First-principles data

[DFT-PBEsol] Na2HCl in R-3m: cell volume (hexagonal axes) = 219.6 Å³, number of atoms in the cell = 12